Simulation summary

r²SCAN run on V4CrS4 [I4/m] finished: density = 5.120 g/cm3, ⟨d_NN⟩ = 2.328 Å, a-axis lattice constant = 8.834 Å, c = 3.192 Å, average nearest-neighbor distance at the 6-coordinate S site = 2.383 Å
PBE0 run on wurtz-stannite AgCd2GaS4 finished: formation energy per atom = -0.72 eV/atom
r2SCAN+rVV10 shifted to the HSE06 gap run on GdYBr3 (gadolinium yttrium bromide) [C2/m] finished: static index of refraction (electronic only) = 2.70, high-frequency dielectric constant ε_∞ = 7.30, index of refraction at 589 nm = 2.60, long-wavelength Δn = 0.211, birefringence at 589 nm = 0.817, optical absorption edge at 1 μm⁻¹ (direct transitions only) = 1.11 eV
r²SCAN run on CsCl-type NdTl finished: plasma frequency = 3.5 eV, rms electron speed at E_F = 0.46 ×10⁶ m/s, logarithmic moment ω_ln of the Eliashberg function = 5.6 meV, Allen–Dynes root-mean-square phonon frequency ω_2 = 8.0 meV, λ⟨(ħω)²⟩ = 18 meV², phonon energy at which the cumulative electron-phonon coupling λ(ω) reaches half its total = 5.9 meV